Zn3Ag4Zr2 in Fmmm was studied in DFT-PBEsol, where its volume of the unit cell equals 593.1 Å³, its number of atoms in the cell equals 36 and its volume per atom equals 16.47 Å³. BeFeSc4 in P2/m was studied in DFT (r2SCAN), where its volume of the unit cell equals 236.2 Å³ and its number of formula units Z equals 2. Within DFT-PBEsol, Au4Al in P213 is found to have a volume of the unit cell (Z = 4) of 331.7 Å³ and a volume per atom of 16.59 Å³. WZrNb in Imma was studied in DFT (r2SCAN), where its volume of the unit cell equals 231.5 Å³, its number of formula units Z equals 4 and its volume per atom equals 19.29 Å³.